Calculated properties

orthorhombic NbCoB2 (space group Pnma) | r2SCAN meta-GGA (remark: metallic, and in good metals electrons carry most of the heat) | B/G: 1.50 | speed of longitudinal sound waves: 8.34 km/s | v_t: 4.95 km/s | average elastic wave velocity v_m: 5.49 km/s | Θ_D: 769 K | glass limit of κ_lat: 2.2 W/m-K
Mo3VS5Se3 (space group P3m1), neutral Mo vacancy (site 1 of 3), 36-atom cell | PBEsol+DMFT | largest persistent d-electron local moment in the paramagnet: 0.514 μ_B | largest instantaneous d-shell moment m_inst: 1.841 μ_B
trigonal Ca2SF2 (space group P-3m1) | PET-MAD-S 1.6+D3(BJ) (machine-learned potential) | average lattice thermal conductivity at 300 K: 8.534 W/m-K | κ_L perpendicular to c at 300 K: 7.951 W/m-K | c-axis component of the lattice thermal conductivity tensor at 300 K: 9.699 W/m-K | isotropic average of the lattice thermal conductivity tensor at 300 K in the absence of isotopic disorder: 8.642 W/m-K
hexagonal CsSc2PaS4 (space group P6_3/mmc), (0001) face | r2SCAN meta-GGA | surface energy σ: 0.4 J m-2
monoclinic Sc4GeAsSe2 (space group P2/m) | r2SCAN meta-GGA | electronic density of states at the Fermi level N(E_F): 0.25 per eV per atom
orthorhombic TaW3 (space group Immm), biaxially strained by +3% in the (100) plane | r2SCAN meta-GGA | a-axis lattice constant: 3.131 angstrom | lattice parameter b: 4.655 angstrom | lattice parameter c: 9.338 angstrom | D_calc: 17.88 g/cm^3 | mean nearest-neighbour (NN) spacing: 2.786 angstrom | smallest first-neighbour distance of tungsten: 2.780 angstrom
tetragonal AgCu2GaTe4 (space group I-42m) | r2SCAN+rVV10 | Fermi-level DOS including spin-orbit effects: 0.53 per eV per atom
cubic TiW (space group Fd-3m) | r2SCAN meta-GGA | reflectance at a wavelength of 450 nm: 47 % | reflectance at a wavelength of 550 nm: 49 % | reflectance at a wavelength of 633 nm: 53 % | reflectance at a wavelength of 650 nm: 53 %
Ca2Mg(PO4)2·2H2O (space group P-1), holes | r2SCAN + SOC | maximum S²σ/τ at 300 K: 6.9 ×10¹⁰ W/(m K² s) | maximum S²σ/τ at 600 K: 11 ×10¹⁰ W/(m K² s) | maximum S²σ/τ at 900 K: 13 ×10¹⁰ W/(m K² s)
tetragonal ScMnFeB2 (space group I-4m2), N_i (q = 0), supercell of 25 atoms | HSE06 hybrid DFT | density of states N(E) averaged over approximately E_F ± 0.4 eV: 0.291 states/eV per atom | spin polarization ratio near the Fermi energy: -0.40 % | total spin magnetic moment of the cell: 19.58 μ_B | maximum site-projected spin moment: 2.650 μ_B
CsMoH2Cl8 (space group P-1) | r2SCAN+U+rVV10 | ΔE_hull: 7 meV atom⁻¹ | D_calc: 2.90 g/cm^3
rhombohedral Sc6CrO12 (space group R-3) | r2SCAN meta-GGA | effective mass of electrons: 5.70 mₑ